Simulation summary

| Crystal | Symmetry | Functional | Result |
|---|---|---|---|
| ruthenium silicide RuSi2 | Fm-3m, No. 225 | optB88-vdW | volume of the conventional unit cell 186.9 Å³; number of atoms in the cell 12 |
| AuCuSb2 | P-3m1 | DFT (PBE) | cell volume V 87.96 Å³; number of formula units Z 1 |
| B1 ScP | - | MACE-MPA-0 (machine-learned potential) | unit-cell volume (Z = 4) 150.0 Å³ |
| Y2Ir2Al intermetallic | Immm, No. 71 | DFT (PBEsol) | unit cell volume 197.0 Å³; number of atoms in the cell 10 |
| Na4CaPd intermetallic | Cmcm, No. 63 | DFT (r2SCAN) | unit cell volume (24 atoms) 789.1 Å³ |
| FeCoNi intermetallic | P3m1, No. 156 | DFT (PBEsol) | conventional cell volume 31.96 Å³; number of atoms in the cell 3; volume per atom 10.65 Å³ |
| NaYbAu2 intermetallic | Cmcm, No. 63 | DFT (PBE) | cell volume V (Z = 4) 374.1 Å³ |
| MnCo intermetallic | Pm-3m, No. 221 | DFT (r2SCAN) | volume of the unit cell 22.94 Å³; number of formula units Z 1 |